Simulation summary

| Compound | Space group | Case | Method | Result |
|---|---|---|---|---|
| La4RhZn3 | Pmm2 | - | PBEsol+DMFT | largest long-lived d-shell local moment in the paramagnetic state 0.038 μ_B; instantaneous d-shell moment (maximum over sites) 1.181 μ_B; quasiparticle mass enhancement factor m*/m_b 1.006 |
| AuCu₄Ru | Pmmm, No. 47 | - | PBEsol+DMFT | largest long-lived d-shell local moment in the paramagnetic state 0.369 μ_B; instantaneous d-shell moment (maximum over sites) 1.547 μ_B; quasiparticle mass enhancement factor m*/m_b 1.230 |
| Au3Cu | Pm-3m | Cr substituting for Au, 8.33% Cr | PBEsol+DMFT | largest long-lived d-shell local moment in the paramagnetic state 4.310 μ_B; instantaneous d-shell moment (maximum over sites) 4.395 μ_B |
| SnV | I4/mmm, No. 139 | - | PBEsol+DMFT | largest long-lived d-shell local moment in the paramagnetic state 0.292 μ_B; instantaneous d-shell moment (maximum over sites) 1.925 μ_B; quasiparticle mass enhancement factor m*/m_b 1.317 |
| CoCuLa₂Mg | P4/mmm, No. 123 | cell parameters taken from MgLa₂CoAg | PBEsol+DMFT | largest long-lived d-shell local moment in the paramagnetic state 0.037 μ_B; instantaneous d-shell moment (maximum over sites) 1.330 μ_B; quasiparticle mass enhancement factor m*/m_b 1.050 |
| FePd | Pmma, No. 51 | - | PBEsol+DMFT | largest long-lived d-shell local moment in the paramagnetic state 2.695 μ_B; instantaneous d-shell moment (maximum over sites) 2.863 μ_B |
| FeO | Cmcm, No. 63 | - | PBEsol+DMFT | largest long-lived d-shell local moment in the paramagnetic state 3.821 μ_B; instantaneous d-shell moment (maximum over sites) 3.845 μ_B |
| Mn2SiGe | P21 | +0.8% biaxial strain in the (001) plane | PBEsol+DMFT | largest long-lived d-shell local moment in the paramagnetic state 0.893 μ_B; instantaneous d-shell moment (maximum over sites) 2.086 μ_B; quasiparticle mass enhancement factor m*/m_b 2.080 |